Computed values

## Zn2PbO4 (space group Cmmm)
DFT-PBEsol results
minimum optical phonon frequency ω_min at the Γ point (imaginary modes negative): 67.09 cm^-1

## MgCd2S2Te (space group P3m1)
DFT-r2SCAN results
remark: without LO-TO splitting
highest phonon wavenumber at q = 0 (without LO–TO splitting): 303 cm^-1

## ordered Hf0.75Zr0.25GeSb (space group No. 107)
PET-OMAD-S (machine-learned potential) results
bulk modulus K: 104 GPa

## Mg5In4Ga2 (space group Pbam)
DFT-r2SCAN results
D(EF): 0.32 per eV per atom